DFT results

At the r2SCAN level, hexagonal Ga3In3PtGe2 [P-62m] shows a number of 4s electrons per gallium atom in filled states of 1.2, an occupied Ga 4s band center relative to the Fermi level of -5.87 eV, a number of 4p electrons per gallium atom in filled states of 1.9, an occupied Ga 4p band center relative to the Fermi level of -4.44 eV, a number of 4s electrons per germanium atom in filled states of 1.4 and an occupied Ge 4s band center relative to the Fermi level of -8.10 eV.